DFT results

Compound	Symmetry	Case	Theory	Remark	Result	measured
Pt5GaP	P4/mmm	-1.5% uniaxial strain along [110]	PBEsol	-	lowest Γ-point phonon frequency excluding acoustic modes (imaginary reported as negative) 61.61 cm^-1	-
CsSnBr3	R-3c	-	LDA	-	heat of formation -1.62 eV/atom	-
Pb4La2O7	P-1	-	r²SCAN+rVV10	-	heat of formation -2.24 eV/atom	-
MgCd4O5	No. 82	uniaxial strain ε = -1.5% along [001]	PBEsol0+SOC	-	lowest Γ-point phonon frequency excluding acoustic modes (imaginary reported as negative) 86.28 cm^-1	-
AlRuF6	No. 148	-	r2SCAN	-	absolute value of eQV_zz/h at the ruthenium nucleus 226 MHz; highest nuclear quadrupole resonance frequency of ruthenium 67.7 MHz; electric field gradient Vzz at F 14.4 ×10²¹ V/m²; ηQ(F) 0.15	-
MgV2Co3Sb3	Cc	-	r2SCAN	-	electron effective mass m* 2.20 m_e	-
Y2C	No. 227	-	r2SCAN	-	ε1 at 633 nm 7.5; dielectric loss factor ε″ at 633 nm wavelength 10	-
NdSF	No. 129	-	r2SCAN	-	optical permittivity ε_opt 5.34; vibrational part of the static dielectric constant 9.58; index of refraction 2.31; birefringence Δn 0.270; sub-gap reflectivity R 0.157; electronic polarisability 7.62 Å³ per formula unit	refractive index = 2.04 (at 589 nm, middle principal value)
Ce7Ni3	No. 186	-	r2SCAN	-	cell parameter a 9.637 Å; length of lattice vector c 6.132 Å	-
Na2W2O7	Cmc21	-	r2SCAN	-	bulk modulus K 88 GPa	-
CaTeO3·H2O	No. 14	-	r²SCAN+rVV10	-	number of electrons in occupied 1s states per H atom 0.4; centroid of the occupied H 1s PDOS (E_VBM = 0) -6.85 eV; number of electrons in occupied 5s states per Te atom 1.3; centroid of the occupied Te 5s PDOS (E_VBM = 0) -7.63 eV; number of electrons in occupied 5p states per Te atom 2.0; centroid of the occupied Te 5p PDOS (E_VBM = 0) -3.70 eV	-
InNb3O9	P21	electrons	r²SCAN + spin-orbit coupling	-	Seebeck coefficient α for a doping density of 1e+18/cm³ at 900 K -688 μV/K; Seebeck coefficient α for a doping density of 1e+19/cm³ at 900 K -490 μV/K; Seebeck coefficient α for a doping density of 1e+20/cm³ at 900 K -296 μV/K; Seebeck coefficient α for a doping density of 1e+21/cm³ at 900 K -126 μV/K	-
SrCa7Mn6Cr2O23	No. 1	-	r²SCAN+U shifted to the HSE06 gap	-	static index of refraction (electronic only) 2.48; optical permittivity ε_opt 6.17; optical constant n at 589 nm 2.42; zero-frequency electronic birefringence Δn(0) 0.221; optical anisotropy Δn (589 nm) 0.744; optical absorption edge at 1 μm⁻¹ (direct transitions only) 1.70 eV	-
In0.5625Al0.4375P/GaAs on GaAs(001)	-	-	HSE06 + spin-orbit coupling	-	ΔEc (GaAs relative to In0.5625Al0.4375P) -0.217 eV; ΔEv (In0.5625Al0.4375P relative to GaAs) -0.682 eV; computed band gap Eg of In0.5625Al0.4375P 2.203 eV; computed band gap Eg of GaAs 1.304 eV	-
Ti2S3	No. 9	-	r2SCAN	-	average Bader volume per Ti atom 9.2 Å3; average Bader volume per S atom 23.1 Å3	-
Ca2LaTaO6	Pc	at 300 K	r2SCAN	-	phonon frequency below which 50% of the heat is carried for a grain size of 100 nm 49 cm^-1; phonon frequency below which 90% of the heat is carried for a grain size of 100 nm 284 cm^-1	-
K2Mg5Sn3	I4/mmm	holes	HSE06 + spin-orbit coupling	-	Seebeck coefficient α for a doping density of 1e+18/cm³ at 600 K -22 μV/K; Seebeck coefficient α for a doping density of 1e+19/cm³ at 600 K -21 μV/K; Seebeck coefficient α for a doping density of 1e+21/cm³ at 600 K 39 μV/K	-
La3Ta0.2Sb0.8O7	No. 63	chemically disordered alloy	r2SCAN	-	volume per atom 15.0 Å³/atom	-
SbP5O14	No. 62	Sb_i, optimal growth conditions for forming the defect	r²SCAN with HSE06 band edges	further charges may be stable	defect formation energy with EF halfway between the VBM and CBM 1.91 eV	-
TiIn3	No. 139	-	PBEsol	-	lowest Γ-point phonon frequency excluding acoustic modes (imaginary reported as negative) 82.85 cm^-1	-
Ba4FeTa10O30	No. 44	-	r²SCAN+U	-	volume per atom 13.5 Å³/atom	-
NbRu (101) contact to cesium azide (112)	-	-	r²SCAN+rVV10 with HSE06 band edges	this method failed a lab check: a barrier's change between two metals on one substrate	electron Schottky barrier 1.72 eV; hole Schottky barrier 3.68 eV	-
(001)-oriented VOF surface	No. 92	9.1 Å thick layer	HSE06	-	surface ionization potential 5.29 eV	-
amorphous Si88B12 oxide	-	-	r²SCAN+rVV10	a learned potential made the glass; the cells have voids	constant-volume specific heat (harmonic approximation, 100 K) 0.265 kJ/(kg K); constant-volume specific heat (harmonic approximation, 150 K) 0.413 kJ/(kg K); constant-volume specific heat (harmonic approximation, 200 K) 0.541 kJ/(kg K); constant-volume specific heat (harmonic approximation, 250 K) 0.650 kJ/(kg K); constant-volume specific heat (harmonic approximation, 300 K) 0.743 kJ/(kg K); constant-volume specific heat (harmonic approximation, 400 K) 0.888 kJ/(kg K)	-